Q: What does DFT (r2SCAN) give for Na substituting for Y in M'-YTaO4 (space group P2/c) (1 in 4)?
A: The substitution energy is 10.2 eV.

Task: estimate the DFT (PBEsol) result for TiTaWAl intermetallic (space group F-43m).
Answer: lowest optical phonon at the zone centre (negative if imaginary) 148.6 cm⁻¹

Q: What does DFT (r2SCAN) give for Sc2CuAl3 (space group P63/mmc)?
A: The states at the Fermi level per eV per atom of its element (Sc 3d) is 1.22, the states at the Fermi level per eV per atom of its element (Cu 3d) is 0.12 and the states at the Fermi level per eV per atom of its element (Al 3p) is 0.24.

Task: estimate the r²SCAN+rVV10 with HSE06 band edges result for the CuPd(110)/Mg-terminated cubic perovskite-structured potassium magnesium fluoride (001) interface.
Answer: electron barrier 4.94 eV

Task: estimate the hybrid DFT (HSE06) result for a vacancy on the Al sublattice in lanthanum aluminate (LaAlO3) (space group Cmcm) (site 4c at 0 0.41 0.25).
Answer: transition level above valence band (+3/+2) 1.24 eV, transition level below conduction band (+3/+2) 4.85 eV, transition level below conduction band (+2/+1) 4.56 eV, transition level above valence band (+1/-1) 2.03 eV and transition level below conduction band (+1/-1) 4.05 eV

Q: What does r²SCAN+U give for a substitutionally disordered alloy of GdV0.875Ti0.125O3 (space group Pnma)?
A: The mean sizes of spin moments in atomic spheres (Gd) is 6.83 μB, the mean sizes of spin moments in atomic spheres (V) is 1.59 μB and the mean sizes of spin moments in atomic spheres (Ti) is 0.08 μB.

Q: What does MS-PBEl give for Mg4IrAgSn2 intermetallic (space group P-6m2)?
A: The computed band gap is 0.0 eV.

Task: estimate the DFT (r2SCAN) result for Ba2Pt6ZnSi (barium platinum zinc silicide) (space group R-3m).
Answer: volume 21 Å³ per atom